crystal	space group	case	method	remark	result
CKNO(11$\bar{2}$0) slab	R3m	10.4 Å thick layer	DFT (PBEsol)	-	E$_{vac}$ − E$_{VBM}$ 5.56 eV
MgSe$_2$Zn	Cm	-	r2SCAN+rVV10	-	percentage change in lattice constant a for a volume change of 1% 0.33; per cent change in b-axis length for a unit-cell volume change of 1 per cent 0.35; % change in c per 1% change in cell volume 0.32
Sr2Au4Zn3In	P-4m2	-	r2SCAN meta-GGA	-	atomic volume 22.2 Å^3/atom
CuGaSeTe(011) slab	I2$_1$2$_1$2$_1$	Cu termination above Te, from the bulk band edges	HSE06 hybrid DFT	-	E$_{vac}$ − E$_{VBM}$ 5.26 eV
AgK$_3$O$_2$Rb$_2$Te	Pmm2	-	DFT (PBEsol)	-	S-wave velocity of the polycrystalline material 1.778 km s⁻¹; Debye temperature from elastic constants 188.6 K
GePtSn	F$\bar{4}$3m	neutral vacant Ge site (VGe), 24-site supercell, all Δμ = 0 relative to the elemental phases	PET-OMat-S (machine-learned potential)	-	energy of formation 0.48 eV
Hg$_2$Se$_4$Sn	I$\bar{4}$	-	r2SCAN+SOC	The undoped crystal's own electrons and holes change the coefficient by 10 μV/K or more up to 10¹⁸ per cm³ at 600 K and up to 10¹⁹ at 900 K, and the second set's often at heavier doping and lower temperature too. Those values, of which some even have their sign reversed, hang on the gap, and on giving electrons and holes the same relaxation time. r2SCAN usually makes a gap too narrow. HSE06 gives these bands a gap of 0.91 eV	undoped conductivity σ along lattice vector a divided by scattering time τ at 300 K 7.1e-05 ×10¹⁸ per Ω m s; undoped conductivity σ along lattice vector a divided by scattering time τ at 600 K 0.027 ×10¹⁸ per Ω m s; undoped conductivity σ along lattice vector a divided by scattering time τ at 900 K 0.25 ×10¹⁸ per Ω m s; intrinsic electrical conductivity in the c direction divided by the relaxation time at 300 K 5.6e-05 ×10¹⁸ per Ω m s; intrinsic electrical conductivity in the c direction divided by the relaxation time at 600 K 0.022 ×10¹⁸ per Ω m s; intrinsic electrical conductivity in the c direction divided by the relaxation time at 900 K 0.22 ×10¹⁸ per Ω m s
Ti5RhPt2	P-4m2	-	r2SCAN meta-GGA	-	V$_{zz}$(Rh) 17.1 ×10²¹ V/m²; EFG asymmetry parameter η at the Rh site 0.00
S$_2$Ta$_3$	Aem2	-	r2SCAN meta-GGA	-	rms displacement u$_{rms}$ of Ta along [100] at T = 298 K 0.055 Å; rms displacement of Ta along the b axis at 298 K 0.058 Å; 298 K rms displacement ⟨u_c²⟩^(1/2) of tantalum atoms 0.058 Å; rms displacement u$_{rms}$ of S along [100] at T = 298 K 0.066 Å; rms displacement of S along the b axis at 298 K 0.069 Å; 298 K rms displacement ⟨u_c²⟩^(1/2) of sulfur atoms 0.069 Å
anti-Ruddlesden-Popper Ca$_4$OSb$_2$	-	Sb-on-O antisite (SbO), in the growth regime where the defect forms most readily	r2SCAN+rVV10 with HSE06 band edges	further charges may be stable	E$_{form}$ (E$_F$ at midgap) 4.47 eV
MgNiP	Pnma	-	r2SCAN meta-GGA	-	number of electrons in occupied 3d states per Ni atom 9.0; occupied Ni 3d band center relative to the Fermi level -2.39 eV; number of electrons in occupied 3p states per P atom 4.4; occupied P 3p band center relative to the Fermi level -4.69 eV
YAgZn10	Pmmm	-	r2SCAN meta-GGA	-	number of electrons in occupied 4d states per Y atom 2.9; occupied Y 4d band center relative to the Fermi level -2.03 eV; number of electrons in occupied 4d states per Ag atom 9.9; occupied Ag 4d band center relative to the Fermi level -4.70 eV; number of electrons in occupied 3d states per Zn atom 10; occupied Zn 3d band center relative to the Fermi level -7.80 eV
ScVO$_4$ (100) (I4$_1$/amd) with a MgF$_2$ (110) (P4$_2$/mnm) overlayer	-	-	r2SCAN+rVV10 with HSE06 band edges	-	hole barrier from MgF$_2$ into ScVO$_4$ -2.37 eV; electron barrier from ScVO$_4$ into MgF$_2$ 3.12 eV
S$_4$SiSnSr(10$\bar{1}$) slab	P2$_1$/m	Sr termination above S, from the bulk band edges	r2SCAN meta-GGA	-	E$_{vac}$ − E$_{VBM}$ 5.15 eV
Br$_9$RbTi$_2$	P2/c	substitutional Ba impurity at the Rb site (BaRb), in equilibrium with the host's decomposition products	r2SCAN+rVV10 with HSE06 band edges	-	E$_{form}$ (E$_F$ at midgap) -0.05 eV
ruarsite (AsRuS)	P2$_1$/c	-	r2SCAN meta-GGA	-	C$_{46}$ -24.3 GPa
Pd2ZnSi	Fm-3m	(221) surface	r2SCAN meta-GGA	-	γ$_{surf}$ 1.09 J/m2
Hg$_4$SeTe$_3$	Pmn2$_1$	holes	HSE06+SOC	-	peak τ-scaled power factor σS²/τ at 300 K 3.5 ×10¹⁰ W/(m K² s); peak τ-scaled power factor σS²/τ at 600 K 10 ×10¹⁰ W/(m K² s); peak τ-scaled power factor σS²/τ at 900 K 18 ×10¹⁰ W/(m K² s)
monolayer MoTe2 on Pb(100)	-	-	r2SCAN+rVV10 with HSE06 band edges	this method failed a lab check: a barrier's change between two contacts, against spectra	electron barrier height 0.453 eV; hole barrier height 0.922 eV
zinc tungstate	C2/c	-	r2SCAN+rVV10	-	rms displacement u$_{rms}$ of O along [100] at T = 298 K 0.086 Å; rms displacement of O along the b axis at 298 K 0.095 Å; 298 K rms displacement ⟨u_c²⟩^(1/2) of oxygen atoms 0.090 Å
Ni$_7$P$_4$Sr$_2$	Pmn2$_1$	-	r2SCAN meta-GGA	-	unscreened plasma frequency 1.90 eV; rms band velocity at the Fermi level 1.85 ×10⁵ m/s; ρλ 27.5 ×10⁻¹⁶ Ω m²; smallest principal plasma frequency 1.35 eV; maximum Drude plasma frequency 2.58 eV; resistivity scaling figure of merit ρλ for the best axis 16.6 ×10⁻¹⁶ Ω m²
Y$_2$Zn$_2$Zr$_3$	R3m	-	r2SCAN meta-GGA	-	imaginary dielectric function ε$_2$ (interband only) at 3 eV 16; imaginary dielectric function ε$_2$ (interband only) at 5 eV 6.7
quadruple perovskite CCTO	-	-	r2SCAN meta-GGA	-	Cu–O nearest-neighbor distance 1.96 Å; Ti–O nearest-neighbor distance 1.96 Å; Ca–O nearest-neighbor distance 2.60 Å
Al$_2$LaPd$_2$	I4/mmm	-	r2SCAN meta-GGA	-	bandwidth of hyperbolic dispersion 0.00 eV; average interband dielectric loss factor ε″ over the 800–2500 nm band 33